Simulation summary

monoclinic CsAs3O6 (P2_1) by hybrid DFT (HSE06) => net magnetic moment 0.00 μB/formula unit
tetragonal AgCdAlTe3 (I-42d) by DFT (r2SCAN) => total magnetic moment per formula unit 0.00 μB
rhombohedral Gd6TcO12 (R-3) by DFT (r2SCAN) => magnetic moment 1.00 μB per formula unit
tetragonal Pt4Ag5 (I4/mmm) by DFT (r2SCAN) => magnetic moment per formula unit 0.00 μB
tetragonal NbFe2Ir5 (I4/mmm) by DFT (r2SCAN) => total magnetic moment per formula unit 0.00 μB
rhombohedral Ag7BiF12 (R-3) by DFT (r2SCAN) => magnetic moment per formula unit 2.0 μB
orthorhombic YRu2OsB2 (Cmmm) by DFT (r2SCAN) => magnetic moment per formula unit 0.00 μB
monoclinic CaHBO3 (P2_1) by r²SCAN+rVV10 => net magnetic moment 0.00 μB/formula unit
NiIr5Si4 (P-3m1) by DFT (r2SCAN) => total magnetic moment 0.00 μB per formula unit
tetragonal Rb2BaSn2O6 (I4/mmm) by DFT (r2SCAN) => magnetic moment per formula unit 0.00 μB
rhombohedral MnPSe3 (R-3) by PBE+D3 (remark: D3 may have made this false; in its own antiferromagnetic order) => total spin moment 0.00 μB per formula unit
tetragonal Li4SiO4 (P-42_1c) by hybrid DFT (HSE06) => total magnetic moment 0.00 μB per formula unit
monoclinic K3Cr2P3S12 (P2_1/c) by DFT-PBEsol (remark: in its own antiferromagnetic order) => total spin moment 0.00 μB/formula unit
MnPd2Al (I4/mmm) by DFT-PBEsol (remark: other calculations of this phase find no net moment) => magnetic moment 4.05 μB/formula unit
monoclinic C14H24CoN2O15P4 (C2/c) by r²SCAN+rVV10 (remark: another spin order may be lower) => total magnetization 3.0 μB per formula unit
Ca2Pd4In3 (Cmce) by DFT (r2SCAN) => net magnetic moment 0.00 μB per formula unit